Simulation summary

SevenNet-0 (machine-learned potential) run on Ta2TiN3 (space group Amm2) finished: heat of formation = -1.2 eV atom⁻¹
r2SCAN run on Sn2Ge (space group R3m, #160) finished: ρ = 5.55 g cm⁻³, formation energy with respect to competing phases = 30 meV/atom, cohesive energy = 3.44 eV atom⁻¹, D(EF) = 0.02 per eV per atom
PBEsol run on ordered Sn0.6Ge0.4 (space group Imm2, #44), uniaxial ε_[001] = -1.5%, ε⊥ = 0 finished: N(E) within ~0.2 eV of EF = 0.087 states/eV per atom, E_strain = 1.733 meV/atom, applied uniaxial stress (σ > 0 for tension) = -1.102 GPa
r2SCAN with HSE06 band edges run on Bi2Sr2O5 (space group P21/m, #11), N_O defect, 2e site, x = 0.52, y = 0.25, z = 0.75, in the growth limit that most favours the defect finished: ΔEf(q = +3) with the Fermi energy at the VBM = 1.38 eV, ΔEf(q = +2) with the Fermi energy at the VBM = 1.49 eV, ΔEf(q = 0) with the Fermi energy at the VBM = 3.22 eV, ΔEf(q = -1) with the Fermi energy at the VBM = 4.56 eV
r2SCAN+rVV10 with HSE06 band edges run on Fm-3m Au(111) on Pnma Sr2Si(100) (remark: this method failed a lab check: a barrier's change between two metals on one substrate) finished: n-SBH = 0.627 eV, p-SBH = 0.165 eV
HSE06, as a correction to r2SCAN+rVV10 run on tetradymite (Bi2Te2S) (space group R-3m), (0001) surface finished: surface IP (HSE06) = 5.36 eV, HSE06 electron affinity of the most stable surface = 4.57 eV
PBEsol run on TiBaN2 (space group P4/nmm, #129) finished: net spin moment = 0.0 Bohr magnetons per atom
r2SCAN + SOC run on BaAgP (space group P63/mmc), electrons (remark: The undoped crystal's own electrons and holes change the coefficient by 10 μV/K or more up to 10¹⁹ per cm³ at 600 K and up to 10²⁰ at 900 K, and the second set's often at heavier doping and lower temperature too. Those values, of which some even have their sign reversed, hang on the gap, and on giving electrons and holes the same relaxation time. r2SCAN usually makes a gap too narrow. HSE06 gives these bands a gap of 0.74 eV) finished: (S²σ/τ)_max at T = 300 K = 15 ×10¹⁰ W/(m K² s), (S²σ/τ)_max at T = 600 K = 48 ×10¹⁰ W/(m K² s), (S²σ/τ)_max at T = 900 K = 82 ×10¹⁰ W/(m K² s)
HSE06 + SOC run on NbCl4 (niobium tetrachloride) (space group C2/m, #12), p-type transport (remark: The holes are so heavy that they may hop rather than move in bands, which the calculation assumes) finished: (S²σ/τ)_max at T = 300 K = 1.9 ×10¹⁰ W/(m K² s), (S²σ/τ)_max at T = 600 K = 1.0 ×10¹⁰ W/(m K² s), (S²σ/τ)_max at T = 900 K = 0.68 ×10¹⁰ W/(m K² s)
r2SCANh run on wolframite-type manganese molybdate finished: calculated VBM–CBM gap = 2.2 eV
r2SCAN run on Hf4Ni15Al (space group P4/mmm) finished: DOS at the Fermi level (SOC included) = 0.23 per eV per atom, cohesion energy calculated with SO coupling = 5.28 eV atom⁻¹
r2SCAN+U run on CrPrTeO6(10-10) slab (space group P-31c, #163), top layer Cr (out of CrTe), then a half-occupied layer of O, a half-occupied layer of O, Te (out of CrTe) and Pr2O4 (remark: 4f moments left out) finished: μ_loc (topmost Cr atoms) = 2.29 μB